Calculated properties

## Hg5MgSe6 (#155), fixed MgPb5Se6 cell
r²SCAN results
computed energy band gap: 0.00 eV